First-principles data

compound; symmetry; functional; result
Cs2AcBr5; C2/c; r2SCAN+rVV10; "cell volume (32 atoms) 1332 Å³; volume per atom 41.62 Å³"
Pd₂YLiAs₂; P6₃/mmc, #194; r²SCAN; "volume of the conventional unit cell 208.1 Å³; number of formula units Z 2"
Pb₂Y; Cmce, #64; GGA-PBEsol; unit-cell volume (24 atoms) 676.4 Å³
NiTa₄; I4/m, #87; BEEF-vdW; unit-cell volume (10 atoms) 170.4 Å³